{"compound": "Fe2Cl3", "space_group": "Cm", "method": "r²SCAN+U+rVV10", "net moment per formula unit [μB]": 0.00}
{"compound": "Ni6Cu5In", "space_group": "P2/m", "method": "DFT (r2SCAN)", "magnetic moment [μB/formula unit]": 0.00}